DFT results

Calculations on NaCl-type tin(II) sulfide with PET-OMat-S (machine-learned potential) yield a unit cell volume (Z = 4) of 200.0 Å³ and a volume per atom of 25.01 Å³. Calculations on rhombohedral Sc4BSe3 (R-3m) with r²SCAN+rVV10 yield a unit cell volume (hexagonal axes, Z = 3) of 456.2 Å³ and a volume per atom of 19.01 Å³. With mBEEF, we obtain for orthorhombic Sr2CaSb2 (Cmc2_1) a unit cell volume of 770.6 Å³, a number of formula units Z of 4 and a volume per atom of 38.53 Å³. Calculations on monoclinic Sr8PtAu (C2/m) with r²SCAN+SOC yield a unit cell volume of 950.5 Å³ and a number of formula units Z of 2. With PET-OMat-S (machine-learned potential), we obtain for rhombohedral BiSbMnFeO6 (R3) a unit cell volume (hexagonal axes) of 391.0 Å³, a number of atoms in the cell of 30 and a volume per atom of 13.03 Å³. Calculations on monoclinic Bi(TeO3)F (P2_1/m) with r²SCAN yield a unit cell volume of 224.0 Å³ and a number of atoms in the cell of 12. Calculations on cubic TmPt3 (Pm-3m) with r²SCAN+rVV10 yield a unit cell volume of 65.80 Å³, a number of atoms in the cell of 4 and a volume per atom of 16.45 Å³. Calculations on tetragonal Mn2ReCSn (P4/mmm) with MACE-MPA-0 (machine-learned potential) yield a unit cell volume of 64.23 Å³ and a number of atoms in the cell of 5.